PrIrSi (space group P4/nmm) by DFT (r2SCAN) → volume of the unit cell (Z = 2) 127.6 Å³
molybdenum tetraboride (MoB4) (space group Immm) by PET-OMat-S (machine-learned potential) → volume of the unit cell 85.59 Å³, number of formula units Z 2, volume per atom 8.559 Å³
Sn4ZnSeTe4 (space group R3m) by PET-MAD-S 1.6 (machine-learned potential) (remark: doubtful: it relaxed to a cell whose proportions differ from the given one's by over 8%) → conventional cell volume (hexagonal axes, 30 atoms) 933.8 Å³, volume per atom 31.13 Å³
TaNb2O3 (space group P4/mmm) by DFT (r2SCAN) → unit cell volume 74.82 Å³, number of formula units Z 1, volume per atom 12.47 Å³
Cs2TaF2Br4 (space group C2/m) by DFT (r2SCAN) → unit cell volume (18 atoms) 602.2 Å³
BaMgGa4 (space group P6/mmm) by SCAN+rVV10 → volume of the conventional unit cell 134.5 Å³, number of formula units Z 1, volume per atom 22.42 Å³
Ti2SiGe (space group Pmmm) by DFT-PBEsol → cell volume V 59.61 Å³, number of formula units Z 1, volume per atom 14.90 Å³
LaInO (space group P4/nmm) by DFT (r2SCAN) → conventional cell volume (Z = 2) 148.7 Å³, volume per atom 24.79 Å³
TiVO4 (space group Cmmm) by DFT-PBE → unit cell volume 124.6 Å³, number of formula units Z 2
Zr2SSe3 (space group Cm) by rVV10 (remark: doubtful: it relaxed to a cell whose proportions differ from the given one's by over 8%) → volume of the unit cell (12 atoms) 253.4 Å³
BaFe4As4 (space group Pmm2) by DFT (r2SCAN) → unit cell volume 183.9 Å³, number of atoms in the cell 9
BaZnGe (space group P6_3/mmc) by DFT-PBEsol → unit cell volume (6 atoms) 159.9 Å³
Al3PAs2 (space group Cmc21) by DFT-PBEsol → unit-cell volume (24 atoms) 530.4 Å³
C4H10N3O5P (space group P-1) by r2SCAN+rVV10 → unit-cell volume 420.0 Å³, number of formula units Z 2
Fr2MgH4 (space group C2/m) by r2SCAN+rVV10 → unit-cell volume (Z = 4) 671.2 Å³
Ru3Ir2Ni2 (space group R-3m) by MACE-MPA-0 (machine-learned potential) → volume of the unit cell (hexagonal axes, 21 atoms) 281.5 Å³
sodium cuprate(III) (NaCuO2) (space group Amm2) by r2SCAN+U → unit cell volume (8 atoms) 92.72 Å³
Tl2HgBr4 (space group C2/m) by PET-MAD-S 1.6 (machine-learned potential) → unit cell volume 487.4 Å³, number of atoms in the cell 14
In4AsN3 (space group P-43m) by DFT-PBEsol → unit cell volume (8 atoms) 145.7 Å³, volume per atom 18.21 Å³
SrAg2Se2 (space group I4/mmm) by DFT (r2SCAN) → unit-cell volume 236.2 Å³, number of atoms in the cell 10
In2Ga2S2TeSe (space group P3m1) by PET-MAD-S 1.6+D3(BJ) (machine-learned potential) → unit cell volume 212.2 Å³, number of formula units Z 1
HfZrSnO6 (space group P3m1) by DFT (r2SCAN) → unit-cell volume 97.75 Å³, number of formula units Z 1, volume per atom 10.86 Å³
Na3LiI4 (space group P-43m) by DFT-PBEsol → conventional cell volume 325.1 Å³, number of atoms in the cell 8
TiRuSi (space group Ima2) by DFT-PBE → volume of the conventional unit cell (36 atoms) 515.2 Å³, volume per atom 14.31 Å³
RuRhNi2Al4 (space group R-3m) by DFT-PBE → conventional cell volume (hexagonal axes) 309.4 Å³, number of formula units Z 3
FeAg (space group P4/mmm) by rSCAN → unit-cell volume (2 atoms) 29.72 Å³
CaCdB2O5 (space group P2_1/c) by r2SCANh → unit cell volume 421.2 Å³, number of formula units Z 4
CaBO3 (space group P1) by DFT (r2SCAN) → unit-cell volume 119.0 Å³, number of atoms in the cell 10
K4CdAs2 (space group R-3m) by DFT (r2SCAN) → unit-cell volume (hexagonal axes) 805.8 Å³, number of formula units Z 3, volume per atom 38.37 Å³
Li3VS3Te (space group R3m) by DFT-PBEsol (remark: doubtful) → cell volume (hexagonal axes) 647.2 Å³, number of atoms in the cell 24, volume per atom 26.96 Å³
CaPbTi2O6 (space group I-42m) by DFT-PBEsol → unit cell volume (Z = 2) 231.9 Å³
ZnGaAlSO3 (space group P1) by DFT-PBEsol → unit cell volume (Z = 1) 98.67 Å³